{"formula": "glassy Si60C22N18 (mass density 2.381 g cm⁻³)", "xc": "r2SCAN+rVV10", "remark": "a learned potential made the glass", "Young's modulus [GPa]": 149.625, "avg. bond length [Å]": 1.994, "formation energy per atom (E_form) [eV atom⁻¹]": -0.069, "pressure P [GPa]": -6.263}
{"formula": "glassy C53Si47 (mass density 2.746 g cm⁻³)", "xc": "r2SCAN+rVV10", "remark": "a learned potential made the glass", "Young's modulus [GPa]": 276.984, "avg. bond length [Å]": 1.909, "formation energy per atom (E_form) [eV atom⁻¹]": 0.201, "pressure P [GPa]": -9.932}
{"formula": "glassy C55H39Si6 (mass density 1.590 g cm⁻³)", "xc": "r2SCAN+rVV10", "remark": "a learned potential made the glass", "Young's modulus [GPa]": 60.971, "average coordination number": 3.318, "avg. bond length [Å]": 1.556, "formation energy per atom (E_form) [eV atom⁻¹]": 0.146, "pressure P [GPa]": 1.289}
{"formula": "glassy Si58H42 (mass density 1.839 g cm⁻³)", "xc": "r2SCAN+rVV10", "remark": "a learned potential made the glass", "Young's modulus [GPa]": 55.703, "average coordination number": 3.990, "avg. bond length [Å]": 2.339, "formation energy per atom (E_form) [eV atom⁻¹]": 0.169, "pressure P [GPa]": 1.378}
{"formula": "amorphous Si64N31H5 at 2.608 g/cm³", "xc": "r2SCAN+rVV10", "remark": "a learned potential made the glass", "Young's modulus [GPa]": 157, "average coordination number": 3.68, "avg. bond length [Å]": 2.028, "formation energy per atom (E_form) [eV atom⁻¹]": -0.398, "pressure P [GPa]": 0.54}
{"formula": "Ca3Sc4O8", "sg": "R-3m", "xc": "DFT (r2SCAN)", "Young's modulus [GPa]": 231}
{"formula": "glassy B63H30N7 (mass density 1.746 g cm⁻³)", "xc": "r2SCAN+rVV10", "remark": "a learned potential made the glass", "Young's modulus [GPa]": 132.058, "average coordination number": 5.521, "avg. bond length [Å]": 1.746, "formation energy per atom (E_form) [eV atom⁻¹]": -0.074, "pressure P [GPa]": 2.017}
{"formula": "glassy C45H29Si26 (mass density 1.862 g cm⁻³)", "xc": "r2SCAN+rVV10", "remark": "a learned potential made the glass", "Young's modulus [GPa]": 111.196, "avg. bond length [Å]": 1.847, "formation energy per atom (E_form) [eV atom⁻¹]": 0.144, "pressure P [GPa]": -2.160}
{"formula": "glassy C83N9Si8 (mass density 2.609 g cm⁻³)", "xc": "r2SCAN+rVV10", "remark": "a learned potential made the glass", "Young's modulus [GPa]": 320.578, "average coordination number": 3.231, "avg. bond length [Å]": 1.516, "formation energy per atom (E_form) [eV atom⁻¹]": 0.441, "pressure P [GPa]": 3.163}